Q: What does r²SCAN give for NaN3 (sodium azide) (C2/m)?
A: The unit cell volume is 111.9 Å³, the number of atoms in the cell is 8 and the volume per atom is 13.99 Å³.

Q: What does MACE-MPA-0 (machine-learned potential) give for PbCaZr2O6 (Cmmm)?
A: The unit-cell volume is 283.4 Å³ and the number of formula units Z is 2.